r²SCANh run on RuSn7O16 [R-3, rhombohedral] finished: unit cell volume (hexagonal axes) = 776.2 Å³, number of formula units Z = 3
r²SCAN+rVV10 run on Hg3Ga2S2Br4 [C2/m] finished: volume of the unit cell (22 atoms) = 615.6 Å³, volume per atom = 27.98 Å³
r²SCAN run on Cu6PdPt [P4/mmm, tetragonal] finished: volume of the conventional unit cell (Z = 1) = 99.57 Å³, volume per atom = 12.45 Å³
GGA-PBE run on In7CCl12 [R-3] finished: cell volume (hexagonal axes) = 1644 Å³, number of formula units Z = 3
MACE-MPA-0 (machine-learned potential) run on Ir2USi2 [P4/nmm, tetragonal] (remark: not the ground state) finished: conventional cell volume = 167.9 Å³, number of formula units Z = 2
PET-OMAD-S (machine-learned potential) run on Li5PS4Cl2 [Amm2, orthorhombic] finished: cell volume = 433.4 Å³, number of formula units Z = 2
r²SCAN+rVV10 run on Fe3PS6 [Cm] finished: unit cell volume = 420.0 Å³, number of formula units Z = 2
r²SCAN+U run on VFeMnO5 [C2/c, monoclinic] finished: unit cell volume (32 atoms) = 398.7 Å³
PET-OMat-S (machine-learned potential) run on Al2Ni4Ir2C [P4/mmm, tetragonal] finished: volume of the conventional unit cell (Z = 1) = 107.5 Å³, volume per atom = 11.95 Å³
r²SCAN+rVV10 run on Ge(TeO3)2 [P21/c] finished: unit cell volume = 266.9 Å³, number of atoms in the cell = 18
r²SCAN+rVV10 run on Cs3Sb2I9 [P-3m1, trigonal] finished: conventional cell volume (14 atoms) = 632.0 Å³
r²SCAN run on AlTiZr [P63/mmc, hexagonal] finished: cell volume V (Z = 2) = 111.4 Å³
HSE run on Cd2HgTe3 [Pmn21, orthorhombic] finished: volume of the conventional unit cell (Z = 2) = 424.1 Å³
r²SCAN run on Hf6RhGa2 [P-62m] finished: unit cell volume = 175.6 Å³, number of formula units Z = 1
MACE-MPA-0 (machine-learned potential) run on La2Ba2O5 [C2/m, monoclinic] finished: conventional cell volume (18 atoms) = 361.0 Å³, volume per atom = 20.06 Å³
r²SCAN+rVV10 run on La3BiPO [P21/m] finished: unit cell volume (Z = 2) = 355.9 Å³